{"formula": "TaCr2 intermetallic", "sg": "I41/amd", "xc": "r2SCAN", "unit cell volume [Å³]": 163.8, "number of atoms in the cell": 12}
{"formula": "NaAuS2", "sg": "C2/m", "xc": "PBEsol", "unit cell volume [Å³]": 180.6, "number of formula units Z": 2}